First-principles data

| formula | symmetry | functional | volume of the conventional unit cell (hexagonal axes, 30 atoms) [Å³] | volume per atom [Å³] |
|---|---|---|---|---|
| Ga4AlP3As2 | R3m | PBEsol | 635.1 | 21.17 |